DFT results

Compound; Space group; System; Method; Result
RhPt2Zn; P4/mmm; -; DFT (PBEsol); "density of states N(E) averaged over approximately E_F ± 0.2 eV 0.788 states/eV per atom; avg. Fermi velocity v_F 4.309 10⁵ m/s; Hill-averaged shear modulus G_H 86.93 GPa; aggregate Young's modulus Y (VRH) 233.2 GPa; stiffness matrix element C11 313.5 GPa; stiffness matrix element C12 229.9 GPa"
ordered Cu3Al0.5Ga0.5; P-6m2, hexagonal; -; DFT-LDA; density of states N(E) averaged over approximately E_F ± 0.2 eV 0.303 states/eV per atom
CCd2Ti6; Fm-3m, cubic; with the lattice vectors of Ti6Al2C; DFT (PBEsol); density of states N(E) averaged over approximately E_F ± 0.2 eV 1.353 states/eV per atom
Co2Fe2Mn3; R3m, rhombohedral; +1% equibiaxial strain in (0001); hybrid DFT (HSE06); "density of states N(E) averaged over approximately E_F ± 0.2 eV 0.859 states/eV per atom; E(ε) − E(0) 4.533 meV atom⁻¹; avg. in-plane stress (+ = tension) 7.184 GPa"